Formula  Symmetry  Functional  Remark  Result
Ga2 In4 N1 Sb5  P3m1  r2SCAN  -  unit-cell volume 355.9 Å³; number of atoms in the cell 12; volume per atom 29.66 Å³
BiScO3  R3c  r2SCAN  -  unit-cell volume (hexagonal axes) 413.7 Å³; number of atoms in the cell 30; volume per atom 13.79 Å³
O8 Si1 Ti3  Cmmm  CHGNet 0.3.0 (machine-learned potential)  -  unit-cell volume 239.3 Å³; number of atoms in the cell 24
Cd3 Pu1  Pm-3m  TM  not the ground state  unit-cell volume 95.59 Å³; number of atoms in the cell 4
Bi1 Ge2 In3 Te8  Pm  r2SCAN  -  unit-cell volume 433.5 Å³; number of formula units Z 1; volume per atom 30.96 Å³
Al2 Ga3 P1 Sb4  R3m  PBEsol  -  unit-cell volume (hexagonal axes) 812.5 Å³; number of formula units Z 3; volume per atom 27.08 Å³
Ga1 In1 Sb2  C222  PBEsol  -  unit-cell volume 595.4 Å³; number of formula units Z 6; volume per atom 24.81 Å³
Ag2 Ba1 P2  I4/mmm  PBEsol  -  unit-cell volume 203.6 Å³; number of atoms in the cell 10
CsCdBSe3  Aem2  r2SCAN  -  unit-cell volume 765.8 Å³; number of atoms in the cell 24; volume per atom 31.91 Å³
CaSnB  P-6m2  r2SCAN  -  unit-cell volume 60.36 Å³; number of formula units Z 1
Li1 Pt1 Rb1  P4/nmm  r2SCAN  -  unit-cell volume 151.0 Å³; number of formula units Z 2
chalcopyrite lithium gallium diselenide  -  r2SCAN  -  unit-cell volume (Z = 4) 373.6 Å³